First-principles data

Q: What does GGA-PBEsol give for RbNa₂LaI₆ (R3)?
A: The unit cell volume (hexagonal axes, Z = 3) is 1289 Å³ and the volume per atom is 42.97 Å³.

Q: What does r²SCAN give for WReSi₃ (P4/nmm)?
A: The unit cell volume (Z = 2) is 134.3 Å³.

Task: estimate the GGA-PBEsol result for Pb₂ZrNbO₆ (R3m).
Answer: unit cell volume (hexagonal axes) 415.2 Å³ and number of formula units Z 3

Task: estimate the r2SCAN+D4 result for WAsOF7 (P1).
Answer: unit cell volume 149.0 Å³ and number of formula units Z 1

Q: What does HSE give for Hf₂CuRh (P4/mmm)?
A: The unit cell volume (Z = 1) is 68.53 Å³.

Q: What does r²SCAN give for InAl₃O₆ (Pm)?
A: The unit cell volume is 107.6 Å³, the number of formula units Z is 1 and the volume per atom is 10.76 Å³.

Q: What does r2SCAN+rVV10 give for Lu2SbCl2 (P-3m1)?
A: The unit cell volume is 130.6 Å³ and the number of atoms in the cell is 5.

Task: estimate the GGA-PBE result for CdZr₂NiIn (Cmmm).
Answer: unit cell volume 397.3 Å³ and number of formula units Z 4

Q: What does r²SCAN give for ordered KTa₀.₅Nb₀.₅O₃ (P4mm)?
A: The unit cell volume (10 atoms) is 128.3 Å³.

Task: estimate the HSE result for TaNb2Mo3 (Cmmm).
Answer: unit cell volume (12 atoms) 198.0 Å³

Q: What does r2SCAN+rVV10 give for Rb2PtN2 (Immm)?
A: The unit cell volume (10 atoms) is 249.4 Å³.

Task: estimate the HSE12s result for CaMg₂Ga₂ (I4/mmm).
Answer: unit cell volume 231.0 Å³ and number of atoms in the cell 10

Task: estimate the r2SCAN+U result for iron pyroborate (P1̄).
Answer: unit cell volume 182.3 Å³ and number of formula units Z 2

Task: estimate the GGA-PBEsol result for LaAuAs (P3m1).
Answer: unit cell volume (3 atoms) 69.23 Å³

Q: What does GGA-PBEsol give for NbIr₂Ru (Cmcm)?
A: The unit cell volume is 231.9 Å³, the number of atoms in the cell is 16 and the volume per atom is 14.49 Å³.

Task: estimate the GGA-PBEsol result for gallium monoxide (Immm).
Answer: unit cell volume 107.3 Å³ and number of atoms in the cell 8

Q: What does GGA-PBEsol give for chromium mononitride (I4/mmm)?
A: The unit cell volume is 33.76 Å³ and the number of atoms in the cell is 4.

Task: estimate the PET-OMAD-S (machine-learned potential) result for tin(II) telluride (P6₃/mmc).
Answer: unit cell volume 155.1 Å³ and number of formula units Z 2

Q: What does r2SCAN+U give for Y₃Ni₃Fe₂O₁₂ (Ia3̄d)?
A: The unit cell volume is 1862 Å³, the number of atoms in the cell is 160 and the volume per atom is 11.64 Å³.

Task: estimate the bond-order (force field) result for CdZnTe₂ (P3m1).
Answer: unit cell volume 122.8 Å³ and number of formula units Z 1

Task: estimate the SevenNet-l3i5 (machine-learned potential) result for paraelectric LN (R3̄c).
Answer: unit cell volume (hexagonal axes) 334.4 Å³ and number of atoms in the cell 30

Task: estimate the MACE-MPA-0 (machine-learned potential) result for Sr2BiNbS6 (P4/mmm).
Answer: unit cell volume 265.6 Å³ and number of formula units Z 1

Task: estimate the GGA-PBEsol result for Y2AcS4 (Cmcm).
Answer: unit cell volume 666.7 Å³ and number of formula units Z 4

Q: What does GFN1-xTB (tight binding) give for zinc-blende SiGe (F-43m)?
A: The unit cell volume is 185.1 Å³, the number of atoms in the cell is 8 and the volume per atom is 23.14 Å³.

Q: What does GGA-PBE give for lanthanum disilicide (I4/mmm)?
A: The unit cell volume is 156.0 Å³ and the number of formula units Z is 2.

Q: What does r²SCAN give for BaAgAu2Ga (I-4m2)?
A: The unit cell volume (10 atoms) is 238.6 Å³ and the volume per atom is 23.86 Å³.

Q: What does GGA-PBEsol give for TaCoSi (Pnma)?
A: The unit cell volume is 155.3 Å³, the number of atoms in the cell is 12 and the volume per atom is 12.94 Å³.

Task: estimate the r²SCAN result for NbNH (Pmn2₁).
Answer: unit cell volume (6 atoms) 56.25 Å³

Q: What does r2SCAN+D3(BJ)-ATM give for TiSi₃O₈ (Cmmm)?
A: The unit cell volume is 201.3 Å³ and the number of atoms in the cell is 24.

Task: estimate the MACE-MPA-0 (machine-learned potential) result for ordered In₀.₄Ga₀.₂Al₀.₄As (R3m).
Answer: unit cell volume (hexagonal axes) 773.1 Å³ and number of atoms in the cell 30

Task: estimate the r2SCAN+U result for Li₄NiSbO₆ (C2).
Answer: unit cell volume (24 atoms) 215.0 Å³

Task: estimate the r2SCAN+rVV10 result for Bi₂BrF₅ (Pm).
Answer: unit cell volume (Z = 1) 129.2 Å³ and volume per atom 16.15 Å³